Calculated properties

Compound	Method	Minimum interfacial distance [Å]	Interfacial dipole shift [eV]
rhombohedral InGaZnO4(11-20) with a hexagonal La(0001) overlayer	r2SCAN+rVV10	2.22	-0.619
monoclinic YTaO4(010) with a bcc Nb(110) overlayer	r2SCAN+rVV10	2.16	0.438
P63/mmc Zr(0001) on P63/mmc AgCoO2(0001)	r2SCAN+rVV10	2.79	0.403
hexagonal WS2(0001) with a tetragonal TaO2(100) overlayer	r2SCAN+rVV10	3.02	0.379